Compound  Symmetry  Theory  Result  observed
rhombohedral intermetallic Zr₃NbFe₈  R3m  DFT-r2SCAN  shear elastic modulus 87.2 GPa; Young's modulus 217 GPa; Poisson's ratio ν 0.25; mass density 7.71 g/cc; K 143 GPa; universal anisotropy index A^U 0.07  -
Ag2HgSnTeSe3  Cm  r2SCAN+rVV10  shear elastic modulus 11.7 GPa; Young's modulus 31.8 GPa; Poisson's ratio ν 0.37; mass density 6.47 g/cc; K 38.8 GPa; universal anisotropy index A^U 1.3  -
rhombohedral intermetallic Zr₃Mn₇Fe₂  R3̄m  DFT-r2SCAN  shear elastic modulus 70.4 GPa; Young's modulus 167 GPa; Poisson's ratio ν 0.19; mass density 6.96 g/cc; K 89.4 GPa; universal anisotropy index A^U 0.04  -
cubic InN  -  DFT-r2SCAN  shear elastic modulus 54.8 GPa; Young's modulus 145 GPa; Poisson's ratio ν 0.33; mass density 6.85 g/cc; K 139 GPa; universal anisotropy index A^U 1.5  density 6.97 g/cm³ (cubic, X-ray); InN (wurtzite, P63mc): bulk modulus 139 GPa (X-ray)
triclinic lanthanum rhodium ruthenium oxide La₂RhRuO₈  P1̄  DFT-r2SCAN  shear elastic modulus 44.7 GPa; Young's modulus 115 GPa; Poisson's ratio ν 0.29; mass density 5.97 g/cc; K 74.3 GPa; universal anisotropy index A^U 2.7  -
rhombohedral ordered Ta₀.₅Nb₀.₅O  R3̄m  DFT-r2SCAN  shear elastic modulus 167 GPa; Young's modulus 416 GPa  -
tetragonal chromium rhodium tin oxide CrRhSnO₆  P4₂nm  r2SCAN+U  shear elastic modulus 102 GPa; Young's modulus 265 GPa; Poisson's ratio ν 0.30; mass density 6.36 g/cc; K 221 GPa; universal anisotropy index A^U 2.1  -
cubic NaBa₄B₃N₆  Im3̄m  DFT-r2SCAN  shear elastic modulus 31.9 GPa; Young's modulus 82.6 GPa; Poisson's ratio ν 0.30; mass density 4.62 g/cc; K 67.8 GPa; universal anisotropy index A^U 0.05  density 4.61 g/cm³ (cubic, calculated from X-ray cell)
Sc4Mg3Bi  C2/m  DFT-r2SCAN  shear elastic modulus 26.5 GPa; Young's modulus 68.4 GPa; Poisson's ratio ν 0.29; mass density 4.09 g/cc; K 53.8 GPa; universal anisotropy index A^U 2.8  -
La3ZnO  Pm-3m  r2SCAN+rVV10  shear elastic modulus 36.4 GPa; Young's modulus 93.0 GPa; Poisson's ratio ν 0.28; mass density 6.64 g/cc; K 69.4 GPa; universal anisotropy index A^U 0.30  -
K2LiLuH6  Fm-3m  DFT-r2SCAN  shear elastic modulus 17 GPa; Young's modulus 40 GPa  -
triclinic yttrium oxide YO₂  P1̄  DFT-r2SCAN  shear elastic modulus 58.2 GPa; Young's modulus 152 GPa; Poisson's ratio ν 0.31; mass density 4.95 g/cc; K 130 GPa; universal anisotropy index A^U 0.88  -
orthorhombic scandium manganese carbide Sc₃MnC₃  Cmcm  DFT-r2SCAN  shear elastic modulus 79 GPa  -
orthorhombic sodium copper titanium sulfide NaCuTiS₃  Pnma  DFT-r2SCAN  shear elastic modulus 23.4 GPa; Young's modulus 60.1 GPa; Poisson's ratio ν 0.29; mass density 3.47 g/cc; K 42.1 GPa; universal anisotropy index A^U 3.1  -
orthorhombic lanthanum indium telluride La₃InTe₆  Cmc2₁  DFT-r2SCAN  shear elastic modulus 17 GPa; Young's modulus 44 GPa  -
monoclinic scandium platinum aluminum silicide Sc₂Pt₂Al₃Si  Cm  DFT-r2SCAN  shear elastic modulus 73.9 GPa; Young's modulus 187 GPa; Poisson's ratio ν 0.27; mass density 7.30 g/cc; K 133 GPa; universal anisotropy index A^U 0.47  -